Simulation summary

r2SCAN+U gives the yttrium chromium fluoride YCrF$_5$ (P2$_1$/c) an energy above the ground-state hull of 94 meV per atom and a density of 3.27 g/cm^3.
r2SCAN meta-GGA gives the Th-Ir-Ga compound ThIrGa (P$\bar{6}$2m) an atomic volume of 20.6 A^3/atom.
DFT (PBEsol) predicts that Ti2W3C2N3 (P3m1) has a min. optical phonon freq. at Γ (imag. as negative) of 77.91 1/cm.
HSE12s gives a 2D slab of InGa$_2$TeSe$_2$ (Cm) (1L nanosheet) (remark: doubtful) a conduction band minimum below the vacuum level of 3.68 eV.